DFT results

At the DFT (r2SCAN) level, rhombohedral ZrNb(PO4)3 (R3c) shows a highest longitudinal piezoelectric constant e of 0.09 C/m², a highest shear-mode piezoelectric charge coefficient of 2.7 pC/N, an absolute hydrostatic piezoelectric constant dh of 0.3 pC/N, a maximum thickness-mode electromechanical coupling coefficient k_t² of 0.0 %, a largest squared electromechanical coupling factor for thickness-shear vibration of 0.1 % and a largest effective e31 of a substrate-clamped film of 0.13 C/m².
According to r2SCAN+rVV10 and r2SCAN, orthorhombic SrGeSe2 (Pmc21) has a highest longitudinal piezoelectric constant e of 0.44 C/m², a piezoelectric coefficient d33 maximized over crystal orientation of 6.2 pC/N, a highest shear-mode piezoelectric charge coefficient of 13.8 pC/N, an absolute hydrostatic piezoelectric constant dh of 4.7 pC/N, a maximum longitudinal piezoelectric voltage coefficient g33* of 32.7 mV m/N and a maximum thickness-mode electromechanical coupling coefficient k_t² of 0.9 %.
According to DFT (r2SCAN), tetragonal ZnGaAlSe4 (I-4) has a highest longitudinal piezoelectric constant e of 0.09 C/m², a piezoelectric coefficient d33 maximized over crystal orientation of 1.1 pC/N, a highest shear-mode piezoelectric charge coefficient of 2.4 pC/N, an absolute hydrostatic piezoelectric constant dh of 0.0 pC/N, a maximum longitudinal piezoelectric voltage coefficient g33* of 14.2 mV m/N and a maximum thickness-mode electromechanical coupling coefficient k_t² of 0.1 %.
According to DFT (r2SCAN), MgHgS2 (Pna21) has a highest longitudinal piezoelectric constant e of 0.50 C/m², a piezoelectric coefficient d33 maximized over crystal orientation of 10.2 pC/N, a highest shear-mode piezoelectric charge coefficient of 20.1 pC/N, an absolute hydrostatic piezoelectric constant dh of 1.1 pC/N, a maximum longitudinal piezoelectric voltage coefficient g33* of 90.0 mV m/N and a maximum thickness-mode electromechanical coupling coefficient k_t² of 2.4 %.
At the DFT (r2SCAN) level, tetragonal CdP2 (I4122) shows a highest longitudinal piezoelectric constant e of 0.00 C/m², a piezoelectric coefficient d33 maximized over crystal orientation of 0.0 pC/N, a highest shear-mode piezoelectric charge coefficient of 6.4 pC/N, an absolute hydrostatic piezoelectric constant dh of 0.0 pC/N, a maximum longitudinal piezoelectric voltage coefficient g33* of 0.0 mV m/N and a maximum thickness-mode electromechanical coupling coefficient k_t² of 0.0 %.
At the r2SCAN+rVV10 and r2SCAN level, Ga7Te10 (R32) shows a highest longitudinal piezoelectric constant e of 0.02 C/m², a piezoelectric coefficient d33 maximized over crystal orientation of 0.6 pC/N, a highest shear-mode piezoelectric charge coefficient of 2.5 pC/N, an absolute hydrostatic piezoelectric constant dh of 0.0 pC/N, a maximum longitudinal piezoelectric voltage coefficient g33* of 6.2 mV m/N and a maximum thickness-mode electromechanical coupling coefficient k_t² of 0.0 %.
At the DFT (r2SCAN) level, tetragonal Cu2MgTiS4 (I-42m) shows a highest longitudinal piezoelectric constant e of 0.15 C/m², a piezoelectric coefficient d33 maximized over crystal orientation of 2.4 pC/N, a highest shear-mode piezoelectric charge coefficient of 7.4 pC/N, an absolute hydrostatic piezoelectric constant dh of 0.0 pC/N, a maximum longitudinal piezoelectric voltage coefficient g33* of 23.4 mV m/N and a maximum thickness-mode electromechanical coupling coefficient k_t² of 0.2 %.
According to r2SCAN+rVV10 and r2SCAN, orthorhombic Al2S3 (Cmc21) has a highest longitudinal piezoelectric constant e of 0.26 C/m², a piezoelectric coefficient d33 maximized over crystal orientation of 3.4 pC/N, a highest shear-mode piezoelectric charge coefficient of 9.3 pC/N, an absolute hydrostatic piezoelectric constant dh of 0.8 pC/N, a maximum longitudinal piezoelectric voltage coefficient g33* of 51.8 mV m/N and a maximum thickness-mode electromechanical coupling coefficient k_t² of 0.5 %.
According to DFT (r2SCAN), hexagonal AgCuGa2O4 (P-6m2) has a highest longitudinal piezoelectric constant e of 0.01 C/m², a piezoelectric coefficient d33 maximized over crystal orientation of 0.1 pC/N, a highest shear-mode piezoelectric charge coefficient of 0.1 pC/N, an absolute hydrostatic piezoelectric constant dh of 0.0 pC/N, a maximum longitudinal piezoelectric voltage coefficient g33* of 0.6 mV m/N and a maximum thickness-mode electromechanical coupling coefficient k_t² of 0.0 %.
At the DFT (r2SCAN) level, tetragonal CuMg2GaS4 (I-42m) shows a highest longitudinal piezoelectric constant e of 0.28 C/m², a piezoelectric coefficient d33 maximized over crystal orientation of 3.9 pC/N, a highest shear-mode piezoelectric charge coefficient of 7.8 pC/N, an absolute hydrostatic piezoelectric constant dh of 0.0 pC/N, a maximum longitudinal piezoelectric voltage coefficient g33* of 55.8 mV m/N and a maximum thickness-mode electromechanical coupling coefficient k_t² of 1.0 %.
At the DFT (r2SCAN) level, orthorhombic MgTa2O6 (Pmn21) shows a highest longitudinal piezoelectric constant e of 3.37 C/m², a piezoelectric coefficient d33 maximized over crystal orientation of 17.9 pC/N, a highest shear-mode piezoelectric charge coefficient of 45.7 pC/N, an absolute hydrostatic piezoelectric constant dh of 0.0 pC/N, a maximum longitudinal piezoelectric voltage coefficient g33* of 32.8 mV m/N and a maximum thickness-mode electromechanical coupling coefficient k_t² of 8.3 %.
According to DFT (r2SCAN), hexagonal Ba2Ge5Si3O18 (P-6) has a highest longitudinal piezoelectric constant e of 0.06 C/m², a piezoelectric coefficient d33 maximized over crystal orientation of 0.5 pC/N, a highest shear-mode piezoelectric charge coefficient of 1.0 pC/N, an absolute hydrostatic piezoelectric constant dh of 0.0 pC/N, a maximum longitudinal piezoelectric voltage coefficient g33* of 6.6 mV m/N and a maximum thickness-mode electromechanical coupling coefficient k_t² of 0.0 %.
According to r2SCAN+U and HSE06, ZnCo3F8 (C222) has a highest longitudinal piezoelectric constant e of 0.03 C/m², a piezoelectric coefficient d33 maximized over crystal orientation of 0.7 pC/N, a highest shear-mode piezoelectric charge coefficient of 1.8 pC/N, an absolute hydrostatic piezoelectric constant dh of 0.0 pC/N, a maximum longitudinal piezoelectric voltage coefficient g33* of 17.6 mV m/N and a maximum thickness-mode electromechanical coupling coefficient k_t² of 0.0 %.
According to r2SCAN+rVV10 and r2SCAN, stannite Cu2ZnSiTe4 has a highest longitudinal piezoelectric constant e of 0.09 C/m², a piezoelectric coefficient d33 maximized over crystal orientation of 1.1 pC/N, a highest shear-mode piezoelectric charge coefficient of 2.6 pC/N, an absolute hydrostatic piezoelectric constant dh of 0.0 pC/N, a maximum longitudinal piezoelectric voltage coefficient g33* of 10.0 mV m/N and a maximum thickness-mode electromechanical coupling coefficient k_t² of 0.1 %.
According to DFT (r2SCAN), rhombohedral CaIn2ZrO6 (R3) has a highest longitudinal piezoelectric constant e of 0.31 C/m², a piezoelectric coefficient d33 maximized over crystal orientation of 2.8 pC/N, a highest shear-mode piezoelectric charge coefficient of 6.2 pC/N, an absolute hydrostatic piezoelectric constant dh of 1.4 pC/N, a maximum longitudinal piezoelectric voltage coefficient g33* of 22.9 mV m/N and a maximum thickness-mode electromechanical coupling coefficient k_t² of 0.3 %.